Q: What does DFT-PBEsol give for InAl4P5 in I-4?
A: The lowest optical phonon at the zone centre (negative if imaginary) is 106.2 cm⁻¹, the mean linear thermal expansion coefficient at 300 K is 3.058 10⁻⁶/K, the mean Grüneisen parameter at 300 K is 0.463, the heat capacity at constant pressure at 300 K is 210.7 J/(mol K) and the entropy at 298.15 K is 233.3 J/(mol K).

Q: What does DFT (r2SCAN) give for Sn<sub>3</sub>Ru<sub>4</sub>Mg in I4/mmm?
A: The energy above hull is 10 meV/atom, the cohesive energy is 4.74 eV/atom, the states at Fermi level is 0.30 per eV per atom, the unenhanced Sommerfeld coefficient is 5.60 mJ/(mol K²), the density is 10.23 g/cm³ and the formation energy with spin-orbit coupling is -0.155 eV/atom.

Q: What does DFT (r2SCAN) give for ordered CoSi<sub>0.5</sub>Ge<sub>1.5</sub> in Pn-3m?
A: The mean linear thermal expansion coefficient at 300 K is 12.62 10⁻⁶/K, the mean Grüneisen parameter at 300 K is 1.956, the heat capacity at constant pressure at 300 K is 71.31 J/(mol K) and the entropy at 298.15 K is 87.21 J/(mol K).

Task: estimate the r2SCAN+U result for YCrO4 in I41/a.
Answer: vibrational entropy (50 K) 4.8 J/(mol K), vibrational entropy (100 K) 24.0 J/(mol K), vibrational entropy (200 K) 70.8 J/(mol K), vibrational entropy (298 K) 110.4 J/(mol K), vibrational entropy (600 K) 198.6 J/(mol K) and vibrational entropy (1000 K) 270.6 J/(mol K)

Q: What does r2SCAN+rVV10 give for amorphous 82Al<sub>2</sub>O<sub>3</sub>·18La<sub>2</sub>O<sub>3</sub> (remark: a learned potential made the glass)?
A: The vibrational entropy at 300 K is 1.88 k_B per atom and the zero-point energy is 83.9 meV/atom.

Task: estimate the r2SCAN+U result for beta-CoB<sub>4</sub>O<sub>7</sub>.
Answer: vibrational entropy (50 K) 2 J/(mol K), vibrational entropy (100 K) 14 J/(mol K), vibrational entropy (200 K) 56 J/(mol K), vibrational entropy (298 K) 106 J/(mol K), vibrational entropy (600 K) 242 J/(mol K) and vibrational entropy (1000 K) 376 J/(mol K)

Q: What does DFT (r2SCAN) give for AuTiZrN in Cmcm?
A: The energy above hull is 0.0 meV/atom, the cohesive energy is 5.98 eV/atom, the states at Fermi level is 0.31 per eV per atom, the unenhanced Sommerfeld coefficient is 2.96 mJ/(mol K²), the density is 9.94 g/cm³ and the formation energy with spin-orbit coupling is -1.357 eV/atom.

Q: What does DFT (r2SCAN) give for SmIr2B2 in Fddd (remark: 4f levels left out)?
A: The energy above hull is 0.0 meV/atom, the states at Fermi level is 0.40 per eV per atom, the unenhanced Sommerfeld coefficient is 4.75 mJ/(mol K²), the density is 12.48 g/cm³ and the formation energy with spin-orbit coupling is -0.835 eV/atom.